Calculated properties

DFT-PBEsol run on cubic YScAuAg (#216) finished: cell volume (16 atoms) = 334.3 Å³, volume per atom = 20.90 Å³
BEEF-vdW run on hexagonal RbCd₅ (#191) finished: cell volume (6 atoms) = 186.2 Å³
PET-OMat-S (machine-learned potential) run on triclinic Ba₂MnN₃ (#2) finished: unit cell volume = 219.9 Å³, number of formula units Z = 2
DFT-HSE06 run on orthorhombic NiMo₂O₆ (#60) finished: conventional cell volume (36 atoms) = 389.2 Å³